Computed values

PET-OMAD-S (machine-learned potential) gives monoclinic Ge₄SSe₂Te (C2/m) a unit cell volume (16 atoms) of 350.4 Å³ and a volume per atom of 21.90 Å³.
HSE predicts that monoclinic O₂SrV (C2/m) has a unit cell volume (8 atoms) of 102.9 Å³.
PET-OMat-S (machine-learned potential) gives orthorhombic Cd₂MnPd₃Ti₂ (Fmmm) a unit cell volume of 518.5 Å³ and a number of atoms in the cell of 32.
r2SCAN+rVV10 predicts that triclinic ClIW (P-1) has a unit cell volume of 496.6 Å³ and a number of atoms in the cell of 18.